Q: What does DFT-HSE06 give for Y₁₆C₇BiS₈ (space group P1̄)?
A: The volume of the conventional unit cell is 632.6 Å³ and the number of formula units Z is 1.

Q: What does DFT-r2SCAN give for CsNa2InCl6 (space group R3)?
A: The volume of the conventional unit cell (hexagonal axes) is 861.0 Å³ and the number of formula units Z is 3.

Task: estimate the DFT-PBEsol result for La₂AsTe (space group P4/mmm).
Answer: volume of the conventional unit cell (Z = 1) 122.3 Å³

Q: What does DFT-r2SCAN give for LiRh₂Si₂ (space group P4/mbm)?
A: The volume of the conventional unit cell is 133.7 Å³ and the number of atoms in the cell is 10.

Task: estimate the r2SCAN+rVV10 result for PtSnO (space group P-1).
Answer: volume of the conventional unit cell (Z = 24) 1102 Å³

Task: estimate the DFT-r2SCAN result for Cs₄Ti₃SiB₄O₁₆ (space group I4̄2m).
Answer: volume of the conventional unit cell 843.9 Å³ and number of formula units Z 2

Q: What does DFT-HSE06 give for LiRh₂Mg (space group Fm3̄m)?
A: The volume of the conventional unit cell (16 atoms) is 217.2 Å³.

Q: What does DFT-r2SCAN give for CsRbNa₂S₂ (space group P4mm)?
A: The volume of the conventional unit cell is 174.8 Å³ and the number of formula units Z is 1.

Task: estimate the PET-OMAD-S (machine-learned potential) result for Ti₂VPd₃Ge₃ (space group Amm2) (remark: not the ground state).
Answer: volume of the conventional unit cell (Z = 2) 269.0 Å³

Q: What does DFT-r2SCAN give for CaCdO₂ (space group P4/mmm)?
A: The volume of the conventional unit cell (Z = 1) is 53.96 Å³.

Q: What does DFT-r2SCAN give for Li₂BeSnSe₄ (space group I4̄)?
A: The volume of the conventional unit cell is 368.9 Å³ and the number of atoms in the cell is 16.

Q: What does DFT-PBE give for TiCuGe (space group Pnma)?
A: The volume of the conventional unit cell is 176.5 Å³ and the number of atoms in the cell is 12.

Task: estimate the DFT (LDA) result for MgHgTe2 (space group R3m).
Answer: volume of the conventional unit cell (hexagonal axes) 396.3 Å³, number of atoms in the cell 12 and volume per atom 33.02 Å³

Task: estimate the HSE06+D3(BJ) result for InTe (space group C2/m).
Answer: volume of the conventional unit cell (Z = 4) 271.1 Å³

Q: What does r2SCAN+rVV10 give for PbHfSe3 (space group Pnma)?
A: The volume of the conventional unit cell is 534.4 Å³, the number of atoms in the cell is 20 and the volume per atom is 26.72 Å³.

Q: What does r2SCAN+D3(BJ) give for Nb₃WS₈ (space group R3̄m)?
A: The volume of the conventional unit cell (hexagonal axes, 36 atoms) is 693.7 Å³.